Mg₂AsN₃ (#36), As antisite on the N site, 8b site (0.15, 0.19, 0.41), in equilibrium with the compound's decomposition products
functional: r2SCAN with HSE06 band edges
remark: further charges may be stable
charge-state +3 formation energy (EF at the VB maximum): 1.14 eV
charge-state +2 formation energy (EF at the VB maximum): 1.24 eV
charge-state +1 formation energy (EF at the VB maximum): 1.71 eV
charge-state 0 formation energy (EF at the VB maximum): 2.84 eV
charge-state -1 formation energy (EF at the VB maximum): 7.21 eV
charge-state -2 formation energy (EF at the VB maximum): 10.40 eV

β-PbO, O-site Cl, at the allowed chemical potentials that minimize its formation energy
functional: r2SCAN+rVV10 with HSE06 band edges
remark: further charges may be stable
charge-state +1 formation energy (EF at the VB maximum): -0.45 eV
charge-state -1 formation energy (EF at the VB maximum): 5.44 eV